[r2SCAN+U] NiVAsO6 (P-31c): volume of the conventional unit cell (18 atoms) = 177.5 Å³, volume per atom = 9.860 Å³
[PET-MAD-S 1.6 (machine-learned potential)] W2CuPd3 (Pmm2): unit-cell volume = 86.91 Å³, number of atoms in the cell = 6, volume per atom = 14.49 Å³
[r²SCAN] B10N8AsP (C222): unit-cell volume (Z = 2) = 282.3 Å³
[GGA-PBEsol] TiW (Amm2): unit cell volume (16 atoms) = 251.3 Å³, volume per atom = 15.71 Å³
[GGA-PBEsol] HfGeO4 (Cm): unit cell volume = 308.0 Å³, number of atoms in the cell = 24, volume per atom = 12.83 Å³
[r²SCAN] beta-Rb2C2O4: unit cell volume = 256.8 Å³, number of atoms in the cell = 16
[PET-OMat-S+D3(BJ) (machine-learned potential)] In2Ga2SSe3 (Pm): unit cell volume = 208.2 Å³, number of formula units Z = 1
[MACE-MPA-0 (machine-learned potential)] MnPt4Li3 (Pmmm): cell volume (Z = 1) = 111.4 Å³
[r2SCAN+rVV10] Na2LiCuMg2Te4 (C2/m): cell volume = 1063 Å³, number of formula units Z = 4, volume per atom = 26.58 Å³
[r²SCAN] MgCdSnF6 (P312): unit cell volume = 133.5 Å³, number of formula units Z = 1
[r²SCAN] Sc3MgCu4 (R-3m): volume of the unit cell (hexagonal axes, 24 atoms) = 396.0 Å³
[SCAN0] Sr2TeSe (P4/mmm): cell volume = 122.1 Å³, number of formula units Z = 1
[r²SCAN] BaSrSiO4 (P3): cell volume (14 atoms) = 219.1 Å³, volume per atom = 15.65 Å³
[DFT-LDA] Sc3Os3Ge2Si (P-62m): unit cell volume (9 atoms) = 136.1 Å³, volume per atom = 15.13 Å³
[DFT-LDA] Cd2Pb (Fm-3m): unit cell volume (Z = 4) = 327.3 Å³
[GGA-PBE] Si-XII: unit cell volume (hexagonal axes, 24 atoms) = 438.9 Å³, volume per atom = 18.29 Å³